Computed values

Formula & Space group & Functional & Result \\
\hline
CdAl2SeTe3 & P1 & DFT (PBEsol) & unit cell volume (Z = 1) 210.7 Å³ \\
magnesium niobium antimonide Mg$_2$NbSb$_3$ & Cmcm & DFT-LDA & unit cell volume (Z = 4) 561.5 Å³ \\
LiBS2 & Pna21 & r2SCAN meta-GGA & unit cell volume (16 atoms) 238.6 Å³ \\
rubidium gallium arsenide Rb$_6$GaAs$_3$ & P2$_1$/m & r²SCAN+rVV10 & unit cell volume 674.2 Å³; number of atoms in the cell 20; volume per atom 33.71 Å³ \\